Q: What does r2SCAN give for Tb2Ni2In (Cmmm)?
A: The cell volume (10 atoms) is 203.0 Å³ and the volume per atom is 20.30 Å³.

Task: estimate the r2SCAN result for YTaN2O (Pmc21).
Answer: cell volume (Z = 2) 130.7 Å³ and volume per atom 13.07 Å³

Q: What does r2SCAN give for ordered NaIn2I0.5Cl2.5 (C2/m, no. 12)?
A: The cell volume is 714.9 Å³ and the number of atoms in the cell is 24.

Task: estimate the r²SCAN+U result for CoMoO3(SeO3)·H2O (P-1).
Answer: cell volume (24 atoms) 271.4 Å³

Task: estimate the HSE06 result for beryllonite (sodium beryllium phosphate) (P21/c, no. 14).
Answer: cell volume 906.4 Å³ and number of formula units Z 12

Q: What does PBEsol give for WMo2Ni (I4/mmm, no. 139)?
A: The cell volume is 114.3 Å³ and the number of formula units Z is 2.

Q: What does PET-OMat-S (machine-learned potential) give for Pd5Ag (C2/m, no. 12)?
A: The cell volume (12 atoms) is 188.4 Å³.

Q: What does r²SCAN+rVV10 give for WO3 (tungstia) (R3c, no. 161)?
A: The cell volume (hexagonal axes) is 309.4 Å³ and the number of formula units Z is 6.

Task: estimate the MACE-MPA-0 (machine-learned potential) result for K6OTe2 (Fm-3m, no. 225).
Answer: cell volume 1307 Å³, number of atoms in the cell 36 and volume per atom 36.31 Å³

Task: estimate the PBE result for WAl (Cmmm, no. 65).
Answer: cell volume (4 atoms) 61.81 Å³

Q: What does r2SCAN give for Li2Y3Au3 (P63/mcm, no. 193)?
A: The cell volume (16 atoms) is 355.4 Å³.

Q: What does r2SCAN give for TiTaRe3 (Fmm2, no. 42)?
A: The cell volume is 309.2 Å³ and the number of atoms in the cell is 20.